Simulation summary

F3MoO (Cm) / r2SCAN+U+rVV10 / entropy of lattice vibrations at 50 K: 8.0 J/(mol K) / entropy of lattice vibrations at 100 K: 29.5 J/(mol K) / entropy of lattice vibrations at 200 K: 74.0 J/(mol K) / entropy of lattice vibrations at 298 K: 109.5 J/(mol K) / entropy of lattice vibrations at 600 K: 185.0 J/(mol K) / entropy of lattice vibrations at 1000 K: 246.0 J/(mol K)